Simulation summary

[r2SCAN] Ni2Be2Si (P3m1): r2SCAN resistivity of a square wire of width 8 nm at room temperature = 18.9 μΩ·cm
[r2SCAN] SrPd4Cu5Zn4 (I4/mcm): r2SCAN resistivity of a square wire of width 8 nm at room temperature = 19.2 μΩ·cm